First-principles data

Crystal; Symmetry; Theory; Result
CrV2O7; Pa-3; hybrid DFT (HSE06); max. abs. magnetic moment per Cr atom (within atomic spheres) 1.65 μ_B
monoclinic Cs2U3WO12; C2/m; hybrid DFT (HSE06); max. abs. magnetic moment per U atom (within atomic spheres) 0.88 μ_B